Simulation summary

PET-MAD, harmonic, at constant volume, on a structure that the potential relaxed and DFT didn't predicts that Ag2IrWO6 (#2) has a harmonic phonon heat capacity at 298 K calculated with a machine-learned potential of 196 J/(mol K).

PBEsol+DMFT predicts that MoAu2Cu (#99) has a linear specific heat coefficient γ of 6.788 mJ/(mol K²).

r2SCAN+U gives Zn3CoO4 (#31) an isochoric molar heat capacity at 50 K of 31.2 J/(mol K), an isochoric molar heat capacity at 100 K of 72.0 J/(mol K), an isochoric molar heat capacity at 200 K of 128.8 J/(mol K), an isochoric molar heat capacity at 298 K of 159.2 J/(mol K), an isochoric molar heat capacity at 600 K of 188.0 J/(mol K) and an isochoric molar heat capacity at 1000 K of 195.2 J/(mol K).

r2SCAN meta-GGA gives Mn2Ni9Bi (#123) an energy above hull (E_hull) of 87 meV/atom, an energy of cohesion of 4.27 eV per atom, a D(EF) of 0.54 per eV per atom, a bare Sommerfeld coefficient of 15.2 mJ/(mol K²), a mass per unit volume of 9.75 g cm⁻³ and a ΔHf (incl. SOC) of -0.033 eV per atom.

r2SCAN meta-GGA gives YRu2IrB (#123) an energy above hull (E_hull) of 79 meV/atom, an energy of cohesion of 6.50 eV per atom, a D(EF) of 0.54 per eV per atom, a bare Sommerfeld coefficient of 6.35 mJ/(mol K²), a mass per unit volume of 11.23 g cm⁻³ and a ΔHf (incl. SOC) of -0.485 eV per atom.

PBEsol+DMFT gives Nb3Se (#223) a linear specific heat coefficient γ of 7.276 mJ/(mol K²).

r2SCAN meta-GGA predicts that LaSeF (#194) has an isochoric molar heat capacity at 50 K of 23.4 J/(mol K), an isochoric molar heat capacity at 100 K of 47.4 J/(mol K), an isochoric molar heat capacity at 200 K of 64.8 J/(mol K), an isochoric molar heat capacity at 298 K of 69.9 J/(mol K), an isochoric molar heat capacity at 600 K of 73.5 J/(mol K) and an isochoric molar heat capacity at 1000 K of 74.4 J/(mol K).

r2SCAN meta-GGA predicts that Ti2Cu2Ga3 (#63) has an energy above hull (E_hull) of 55 meV/atom, an energy of cohesion of 4.00 eV per atom, a D(EF) of 0.42 per eV per atom, a bare Sommerfeld coefficient of 6.86 mJ/(mol K²) and a mass per unit volume of 7.10 g cm⁻³.

r2SCAN meta-GGA predicts that Ca3AlN3 (#14) has an isochoric molar heat capacity at 50 K of 16.8 J/(mol K), an isochoric molar heat capacity at 100 K of 55.3 J/(mol K), an isochoric molar heat capacity at 200 K of 110.6 J/(mol K), an isochoric molar heat capacity at 298 K of 137.2 J/(mol K), an isochoric molar heat capacity at 600 K of 163.1 J/(mol K) and an isochoric molar heat capacity at 1000 K of 170.1 J/(mol K).

r2SCAN meta-GGA gives Au8Al3 a reaction volume change ΔV/V0 (elements → compound) of -1.98 %, a formation energy (E_form) of -288.6 kJ/mol, a reaction energy for formation from competing phases of -2.1 kJ/mol, a Young's modulus of 98.100 GPa, a volume modulus of elasticity of 143.0 GPa and a G of 35.4 GPa.

PBEsol+DMFT predicts that LaCoAs2 (#129) has a linear specific heat coefficient γ of 9.704 mJ/(mol K²).

r2SCAN meta-GGA gives ScAl2Si (#139) an energy above hull (E_hull) of 72 meV/atom, an energy of cohesion of 4.37 eV per atom, a D(EF) of 0.27 per eV per atom, a bare Sommerfeld coefficient of 2.52 mJ/(mol K²) and a mass per unit volume of 3.17 g cm⁻³.